Simulation summary

Within optB88-vdW, AlB2As3 (P-6m2) is found to have a unit cell volume (12 atoms) of 226.1 Å³.
AlInSc3N5 (Cm) was studied in PET-OMAD-S+D3(BJ) (machine-learned potential), where its volume of the unit cell equals 212.6 Å³, its number of formula units Z equals 2 and its volume per atom equals 10.63 Å³.
Within AM05, niobium (Nb) (Fddd) is found to have a unit cell volume of 144.1 Å³ and a number of atoms in the cell of 8.
Within PET-OMAD-S (machine-learned potential), ordered Hg0.5Mg0.5Se0.5Te0.5 (Pmm2) is found to have a conventional cell volume (4 atoms) of 122.3 Å³ and a volume per atom of 30.56 Å³.
Ba4SSe3 (Cmmm) was studied in r2SCAN+SOC, where its unit cell volume equals 572.8 Å³ and its number of formula units Z equals 2.
rock-salt GeS (Fm-3m) was studied in r2SCAN meta-GGA, where its unit cell volume (8 atoms) equals 156.9 Å³ and its volume per atom equals 19.61 Å³.
Within MACE-MPA-0 (machine-learned potential), SnVO4 (I41md) is found to have a volume of the unit cell of 273.8 Å³ and a number of formula units Z of 4.
Within PET-OMat-S (machine-learned potential), ordered Al0.25Ga0.75Sb0.25As0.75 (R3m) is found to have a volume of the conventional unit cell (hexagonal axes, 24 atoms) of 607.0 Å³.
CdI2-type CaI2 (P-3m1) was studied in HSE06+D3, where its cell volume V equals 126.6 Å³ and its number of formula units Z equals 1.
Within PET-OMat-S (machine-learned potential), PtTi5 (Cmmm) is found to have a unit cell volume (Z = 2) of 198.5 Å³.
Sn3Si4C3 (R3m) was studied in DFT-LDA, where its volume of the conventional unit cell (hexagonal axes, 30 atoms) equals 507.9 Å³ and its volume per atom equals 16.93 Å³.
Within r2SCAN+rVV10, Cs2Ge2Se5 (I-42m) is found to have a unit cell volume (Z = 4) of 1287 Å³.
SnIn2Te (I-42d) was studied in r2SCAN+rVV10, where its unit cell volume equals 575.8 Å³ and its number of atoms in the cell equals 16.
rubidium azide (RbN3) (P4/mmm) was studied in PET-OMat-S (machine-learned potential), where its unit cell volume (Z = 1) equals 82.63 Å³ and its volume per atom equals 20.66 Å³.
Within r2SCAN meta-GGA, B2 nickel monosilicide (Pm-3m) is found to have a unit cell volume of 21.94 Å³, a number of atoms in the cell of 2 and a volume per atom of 10.97 Å³.
Within r2SCAN meta-GGA, NiK2O2 (I4/mmm) is found to have a unit-cell volume (10 atoms) of 196.4 Å³ and a volume per atom of 19.64 Å³.
Within HSE06 hybrid DFT, GaBa2Te4 (P21/m) is found to have a unit cell volume of 520.8 Å³, a number of atoms in the cell of 14 and a volume per atom of 37.20 Å³.
Ca7Fe2O10 (R-3m) was studied in r2SCAN+U+rVV10, where its cell volume (hexagonal axes) equals 751.3 Å³ and its number of atoms in the cell equals 57.
Within BEEF-vdW, Sr2AsCl (R-3m) is found to have a cell volume V (hexagonal axes, 12 atoms) of 391.4 Å³ and a volume per atom of 32.62 Å³.
Within GGA-PBEsol, Al2In4N3P3 (P3m1) is found to have a unit cell volume of 220.6 Å³ and a number of atoms in the cell of 12.
Cu4Sc2SiGeC2 (Amm2) was studied in PET-OMat-S (machine-learned potential), where its volume of the conventional unit cell equals 270.8 Å³ and its number of formula units Z equals 2.
PtFe3 (P63/mmc) was studied in PET-OMat-S (machine-learned potential), where its unit cell volume equals 208.2 Å³ and its number of formula units Z equals 4.
Within revPBE, zinc fluoride (ZnF2) (Fm-3m) is found to have a volume of the unit cell of 132.9 Å³ and a number of atoms in the cell of 12.
ordered ZrSi1.5Ge0.5 (Amm2) was studied in PET-OMAD-S (machine-learned potential), where its volume of the conventional unit cell (12 atoms) equals 200.0 Å³ and its volume per atom equals 16.66 Å³.
L12 Rh3Nb was studied in GGA-PBEsol, where its unit cell volume (Z = 1) equals 56.88 Å³.
Within r2SCAN meta-GGA, NiVGe (P-6m2) is found to have a cell volume V of 37.95 Å³ and a number of atoms in the cell of 3.
Within GGA-PBE, TiZrCa2O6 (P4/mmm) is found to have a volume of the conventional unit cell of 130.1 Å³ and a number of formula units Z of 1.
Within DFT-LDA, B2 LuAu (Pm-3m) is found to have a conventional cell volume of 40.68 Å³ and a number of atoms in the cell of 2.
GaAl2Lu2N5 (R-3m) was studied in GGA-PBEsol, where its conventional cell volume (hexagonal axes, 30 atoms) equals 313.9 Å³.
WNb5Ta (Cm) was studied in PET-OMAD-S (machine-learned potential), where its unit cell volume (Z = 2) equals 241.9 Å³ and its volume per atom equals 17.28 Å³.
Within PET-MAD-S 1.6+D3(BJ) (machine-learned potential), Li2InAlTe4 (I-4) is found to have a unit cell volume of 492.1 Å³ and a number of atoms in the cell of 16.
InNi4Y (F-43m) was studied in r2SCAN+rVV10, where its volume of the conventional unit cell (Z = 4) equals 337.4 Å³ and its volume per atom equals 14.06 Å³.